Computed values

[r2SCAN] orthorhombic Cs2Au3 (Immm, #71): smallest principal plasma frequency ħω_p = 0.44 eV, ratio of the second-largest to the largest principal plasma energy = 0.86, solar absorptivity of a planar surface = 65 %, plasmonic figure of merit −ε′/ε″ at 1550 nm = 2.08, reflectance at 1550 nm = 71 %, variation of reflectance R with polarisation at 1550 nm = 58 points
[r2SCAN+rVV10] Sr2NbO4 (I4/mmm): smallest principal plasma frequency ħω_p = 0.29 eV, ratio of the second-largest to the largest principal plasma energy = 1, solar absorptivity of a planar surface = 66 %, visible light transmittance of a film 10 nm thick = 92 %, plasmonic figure of merit −ε′/ε″ at 633 nm = 0.00, reflectance at 633 nm = 5 %
[r2SCAN] rhombohedral Li2SrZn2Si2 (R-3m, #166): smallest principal plasma frequency ħω_p = 2.13 eV, ratio of the second-largest to the largest principal plasma energy = 1, solar absorptivity of a planar surface = 60 %, visible light transmittance of a film 10 nm thick = 36 %, plasmonic figure of merit −ε′/ε″ at 633 nm = 0.00, reflectance at 633 nm = 39 %
[r2SCAN] perovskite CaRuO3: smallest principal plasma frequency ħω_p = 2.42 eV, ratio of the second-largest to the largest principal plasma energy = 0.92, solar absorptivity of a planar surface = 67 %, visible light transmittance of a film 10 nm thick = 70 %, plasmonic figure of merit −ε′/ε″ at 633 nm = 0.00, reflectance at 633 nm = 18 %